DFT results

| Compound | Space group | Functional | Result |
|---|---|---|---|
| Hf3O5 | P-1 | r²SCAN | conventional cell volume (80 atoms) 972.0 Å³; volume per atom 12.15 Å³ |
| AuCu4Zn4 | I4/mmm | SevenNet-l3i5 (machine-learned potential) | volume of the conventional unit cell (18 atoms) 245.7 Å³; volume per atom 13.65 Å³ |
| LuPdAs | Pnma | GGA-PBEsol | cell volume 213.3 Å³; number of atoms in the cell 12; volume per atom 17.78 Å³ |
| RaMg2N2 | I4/mcm | r²SCAN | volume of the unit cell 389.0 Å³; number of atoms in the cell 20 |
| ZrGe2O6 | P-31m | DFT-LDA | unit cell volume (Z = 1) 91.94 Å³ |
| Mg2ZrRh4Ga | P4/mmm | r²SCAN | unit cell volume (8 atoms) 119.8 Å³ |
| KSrMoF6 | P-31c | r²SCAN+U | volume of the unit cell (18 atoms) 323.8 Å³ |
| K3TlIn2I6 | Cm | GGA-PBEsol | unit cell volume 1008 Å³; number of atoms in the cell 24; volume per atom 42.01 Å³ |
| Sn5S2Se3 | I4/mmm | GGA-PBEsol | cell volume 504.3 Å³; number of formula units Z 2; volume per atom 25.22 Å³ |
| Hf3Ru2Ga | P4/mmm | r²SCAN+D3(BJ) | volume of the unit cell (6 atoms) 102.5 Å³; volume per atom 17.08 Å³ |
| cubic Rb3Bi | - | PBE+D3(BJ) | conventional cell volume 707.7 Å³; number of formula units Z 4 |
| ordered PdNiGe0.75Si1.25 | Pm | GGA-PBEsol | volume of the conventional unit cell 218.8 Å³; number of atoms in the cell 16; volume per atom 13.68 Å³ |
| W7Mo4Tc2Pb | P4/nmm | r²SCAN+rVV10 | cell volume 458.6 Å³; number of atoms in the cell 28 |
| CuIn | P3m1 | MACE-MPA-0 (machine-learned potential) | unit cell volume (Z = 2) 76.24 Å³; volume per atom 19.06 Å³ |
| InScO3 | R3m | GGA-PBE | volume of the unit cell (hexagonal axes, Z = 3) 220.1 Å³ |
| W2TiB2 | P4/mbm | r²SCAN | cell volume 112.5 Å³; number of atoms in the cell 10; volume per atom 11.25 Å³ |
| NbMoAs2S4 | P2/m | r²SCAN | unit cell volume 331.4 Å³; number of atoms in the cell 16 |
| Sc4SiTe3 | P63/mmc | r²SCAN+rVV10 | cell volume V 386.4 Å³; number of formula units Z 2; volume per atom 24.15 Å³ |
| ErNiSi | Pnma | r²SCAN | cell volume V 197.0 Å³; number of formula units Z 4 |
| Gd2Mn2O7 | C2/m | r²SCAN | volume of the unit cell 322.5 Å³; number of formula units Z 2; volume per atom 14.66 Å³ |
| Cr2Ru | Fd-3m | HSE12s | volume of the conventional unit cell (24 atoms) 280.1 Å³ |
| Y5NiS4 | C2/m | r²SCAN+rVV10 | unit cell volume 424.8 Å³; number of formula units Z 2 |
| LaInSn2 | P4/mmm | r²SCAN | conventional cell volume 109.8 Å³; number of atoms in the cell 4 |
| FePdCo2 | I4/mmm | CHGNet 0.3.0 (machine-learned potential) | cell volume V (Z = 2) 98.72 Å³ |
| Mg8SeSTe6 | Pm | HISS | unit-cell volume 495.7 Å³; number of formula units Z 1 |
| TaNbAl6 | P4/mmm | GGA-PBEsol | cell volume 124.9 Å³; number of formula units Z 1; volume per atom 15.62 Å³ |
| Y3Pd2Pt4In3 | C2/m | GGA-PBEsol | unit cell volume 455.3 Å³; number of atoms in the cell 24 |
| Sr2In2GaPb | P3m1 | GGA-PBE | unit cell volume (6 atoms) 189.4 Å³; volume per atom 31.56 Å³ |
| CsNiO2 | I-42d | r²SCAN+U | unit cell volume 281.9 Å³; number of atoms in the cell 16 |
| MnNi2 | I41/amd | r²SCAN | cell volume V (24 atoms) 276.2 Å³ |
| Ni7Si | Fm-3m | r²SCAN | unit-cell volume (32 atoms) 335.7 Å³ |
| L21 Fe2MnSi | - | r²SCAN | volume of the conventional unit cell (Z = 4) 172.3 Å³ |